Calculated properties

| Crystal | Space group | Functional | Result |
|---|---|---|---|
| cubic AuZn7 | Fm-3m | DFT-r2SCAN | mean Bader basin volume (Au) 20.4 Å³; mean Bader basin volume (Zn) 13.8 Å³ |
| hexagonal Fe3Pb | P63/mmc | DFT-r2SCAN | density of states within about 0.2 eV of the Fermi level 0.575 states/eV per atom; spin polarisation near the Fermi level -42.14 %; largest spin moment on one atom 2.827 μB |